Simulation summary

* InGa2Sb3 (Cmc21): HSE06 E_form -0.22 eV/atom
* Mn3Si2Se6 (P-31c): r²SCAN E_form -0.72 eV/atom
* ScHf2In3 (P4/mmm): r²SCAN E_form -0.36 eV/atom
* ZnMnSn (P4/nmm): PET-OMat-S (machine-learned potential) (remark: not the ground state) E_form 0.00 eV/atom
* Ce6CdSi2S14 (P3): r²SCAN E_form -1.90 eV/atom
* Sb4O(NO3)(PO4)3 (Cm): vdW-DF-cx E_form -1.60 eV/atom
* Sc7ZrN8 (Fm-3m): r²SCAN E_form -2.18 eV/atom
* BaMgPF (P4/nmm): PBEsol E_form -2.09 eV/atom